First-principles data

Task: estimate the r2SCAN+rVV10 result for As5 Mg1 Sn4 (P3m1).
Answer: density of states at the Fermi level with spin-orbit coupling 0.11 per eV per atom

Q: What does MACE-MPA-0 (machine-learned potential) give for ordered Mg0.25Zn0.75Ni (P4/mmm)?
A: The atomic volume is 13 A^3/atom.

Q: What does SOGGA give for ordered TaTiGe0.5Si0.5 (P4mm)?
A: The density of states N(E) averaged over approximately EF ± 0.2 eV is 0.575 states/eV per atom, the shear modulus (VRH average) is 82.21 GPa, the polycrystalline Young's modulus (Hill) is 215.2 GPa, the single-crystal elastic constant C11 is 246.5 GPa, the single-crystal elastic constant C12 is 190.1 GPa and the single-crystal elastic constant C13 is 112.3 GPa.

Q: What does r²SCAN give for Ca1 In2 O6 Si1 (Cc)?
A: The unit-cell parameter a is 10.78 Å, the unit-cell edge length b is 9.129 Å, the c is 5.585 Å, the density is 5.002 g/cm3, the mean nearest-neighbor separation is 1.897 Å and the β (conventional cell) is 108.0 deg.

Task: estimate the r²SCAN result for a substitutional carbon impurity at the scandium site in amorphous Sc2O3 (mean over sites, EF = EV, reference phases graphite and hcp-Sc) (remark: the same calculation in HSE06 failed its lab check; a learned potential made the glass).
Answer: formation energy in charge state +1 5.33 eV, formation energy in charge state 0 8.97 eV and formation energy in charge state -1 11.48 eV

Task: estimate the r2SCAN+rVV10 result for Al1 Se3 Y4 (Cmmm).
Answer: calculated E_gap 0.0 eV

Q: What does r2SCAN+rVV10 give for amorphous C:H (42 at.% H, density 2.461 g/cm³) (remark: a learned potential made the glass; the glass is under strong stress)?
A: The constant-volume specific heat (harmonic approximation, 100 K) is 0.106 J/g·K, the constant-volume specific heat (harmonic approximation, 150 K) is 0.250 J/g·K, the constant-volume specific heat (harmonic approximation, 200 K) is 0.422 J/g·K, the constant-volume specific heat (harmonic approximation, 250 K) is 0.613 J/g·K, the constant-volume specific heat (harmonic approximation, 300 K) is 0.814 J/g·K and the constant-volume specific heat (harmonic approximation, 400 K) is 1.21 J/g·K.

Q: What does HSE give for RuNi3Al4 (P4/mmm)?
A: The lowest zone-centre optic mode frequency (negative when imaginary) is 107.6 cm^-1.

Task: estimate the r²SCAN result for Al3 Mo1 Y2 (R-3m).
Answer: modulus of rigidity 63.2 GPa, Young's modulus 156 GPa, Poisson's ratio 0.23, density 4.88 g/cm3, bulk modulus B 95.6 GPa and universal anisotropy index (5G_V/GR + KV/KR − 6) 0.14

Task: estimate the r2SCAN+U result for Ca1 Co1 O8 P2 (C2/m).
Answer: modulus of rigidity 37.3 GPa, Young's modulus 93.4 GPa, Poisson's ratio 0.25, density 3.34 g/cm3, bulk modulus B 54.8 GPa and universal anisotropy index (5G_V/GR + KV/KR − 6) 1.7

Q: What does r²SCAN give for Ga4 Hg1 Sb4 Te1 (R3m) (-2% axial strain in the [11-20] direction)?
A: The elastic strain energy is 2.937 meV/atom and the applied uniaxial stress (σ > 0 for tension) is -1.591 GPa.

Q: What does r2SCAN+rVV10 give for As2 Ba1 Cd1 Rb2 (Pmc21)?
A: The mean Bader charge on rubidium atoms is 0.70 e, the mean Bader charge on barium atoms is 1.28 e, the mean Bader charge on cadmium atoms is 0.28 e and the mean Bader charge on arsenic atoms is -1.48 e.